First-principles data

* GaVO4 (gallium vanadate) (I-4), at 6 gigapascals: DFT (r2SCAN) lowest optical phonon at the zone centre (negative if imaginary) 154.6 cm⁻¹
* Mg3La3Sc3CdIn2 (Imm2): r²SCAN+SOC density of states within about 0.4 eV of the Fermi level 0.803 states/eV per atom
* Br6Rb2U (P2_1/c): r²SCAN+U energy above hull 0.0 meV/atom, density 4.22 g/cm³
* Li3Pm2Se6Tb (C2/m): DFT (r2SCAN) hole mass (normal to the ab plane) 0.34 m_e, hole mass (along b) 1.9 m_e, hole mass (along a) 1.9 m_e
* ceria (CeO2) (Fm-3m), -1% biaxial strain in the (001) plane: DFT (r2SCAN) energy relative to the unstrained cell 3.947 meV/atom, mean in-plane stress, positive in tension -4.165 GPa
* CaIr2La2 (P4/mbm): DFT (r2SCAN) electrons per atom (filled shells, La 5d) 2.3, band centre from the Fermi level (filled shells, La 5d) -2.36 eV, electrons per atom (filled shells, La 4f) 0.2, band centre from the Fermi level (filled shells, La 4f) -1.67 eV, electrons per atom (filled shells, Ir 5d) 8.2, band centre from the Fermi level (filled shells, Ir 5d) -2.01 eV
* MoO5Sr2 (P1): DFT (r2SCAN) formation energy -2.8 eV per atom
* AlCa2Ni3P4 (P-4m2): DFT (r2SCAN) electrons per atom (filled shells, Ni 3d) 8.9, band centre from the Fermi level (filled shells, Ni 3d) -2.51 eV, electrons per atom (filled shells, Al 3p) 2.2, electrons per atom (filled shells, P 3p) 4.0, band centre from the Fermi level (filled shells, P 3p) -4.64 eV
* Mo2SeTe3 (P-6m2), start: r²SCAN: G₀W₀@r²SCAN least direct gap by G0W0 from r2SCAN 0.58 eV, excess of the least direct gap over the band gap by G0W0 from r2SCAN 0.00 eV
* Ni3Sn4(010) slab (C2/m), top layer Ni3Sn4, then Ni3Sn4: DFT (r2SCAN) surface energy 1.1 J/m²
* Ca2O7SrZr2 (I4/mmm): HSE06+BSE binding energy of the lowest direct exciton 0.457 eV, refractive index at 589 nm with excitons 2.037
* N2Sc4Te3 (Pnma), under uniaxial strain of -1.5% in the [100] direction: DFT-PBEsol theoretical smallest direct gap 0.959 eV
* NiY2Zn (P2_1/m): DFT (r2SCAN) shortest distance from Y to its first shell of neighbours 2.756 Å, longest distance from Y to its first shell of neighbours 3.127 Å
* C14H12Br2N2Pb(20-1) slab (C2/c), top layer Br (out of HBr), then H, H, H (out of HBr), PbC14N2H6, HBr, H, H, H, H, HBr and PbC14N2H6, from the bulk band edges: hybrid DFT (HSE06) surface ionization energy 6.7 eV
* LaCoSb2 (P4/nmm), (101) surface, 11.9 Å film: DFT (r2SCAN) magnetic moment 0.4 μB per atom
* Ba8PdAg2 (C2/m): DFT (r2SCAN) formation energy -0.2 eV per atom